Calculated properties

Compound & Space group & Case & Functional & Remark & Result \\
\hline
UO₂(H₂PO₂)₂·H₂O & P2₁/c & - & r²SCAN+rVV10 & - & isochoric specific heat at 298 K 0.516 J/(g K) \\
BeZnS2 & Pmc21 & (010) surface, 12.5 Å film & HSE & - & mean distance to the nearest neighbour 2.160 Å; distance between the film's outermost nuclei 10.60 Å; shortest distance between two atoms 2.122 Å \\
Si–Ca–O–N glass (29.5 at.% Si, 13.9 at.% Ca, 23.8 at.% O and 32.8 at.% N) & - & - & r²SCAN+rVV10 & a learned potential made the glass & density 2.94 g/cm³ \\
Be₃Cl₈Ge₄MgS₈ & Cc & temperature: 300 & r²SCAN & - & share of the heat-carrying phonons' scattering that is by four-phonon collisions at 300 K by the Boltzmann equation in r2SCAN 17.0 %; free path beyond which half of the heat is carried at 300 K by the Boltzmann equation in r2SCAN 20.6 nm \\